Computed values

- HfMnRhNi (F-43m): revTPSS volume of the conventional unit cell (Z = 4) 233.1 Å³
- ReNiSn (P4/nmm): DFT (PBEsol) volume of the conventional unit cell (Z = 2) 98.57 Å³, volume per atom 16.43 Å³
- Cd5STe4 (R3m): DFT (PBE) volume of the conventional unit cell (hexagonal axes, 30 atoms) 1023 Å³, volume per atom 34.10 Å³
- Sr2Rh3CuAs4 (P-4m2): DFT (r2SCAN) volume of the conventional unit cell (10 atoms) 188.7 Å³
- Ti8C5 (R-3m): PET-OMAD-S (machine-learned potential) volume of the conventional unit cell (hexagonal axes) 470.4 Å³, number of atoms in the cell 39
- WI6 (tungsten hexaiodide) (P-31m): r2SCAN+rVV10 volume of the conventional unit cell 255.0 Å³, number of formula units Z 1
- Ca6Ni2Ag (Immm): DFT (r2SCAN) volume of the conventional unit cell 1015 Å³, number of formula units Z 4, volume per atom 28.19 Å³
- α-titanium (P6_3/mmc): GFN1-xTB (tight binding) volume of the conventional unit cell 36.59 Å³, number of atoms in the cell 2